Simulation summary

[r2SCAN meta-GGA] CaMg2Ga2N4 (Cm, No. 8): mean on site force constant (Ca) = 95 N/m, mean on site force constant (Mg) = 195 N/m, mean on site force constant (Ga) = 279 N/m, mean on site force constant (N) = 228 N/m
[r2SCAN with HSE06 band edges] Nb2Se3 in contact with AlN(0001) (remark: this method failed its lab check): electron barrier = 1.94 eV, hole barrier = 3.66 eV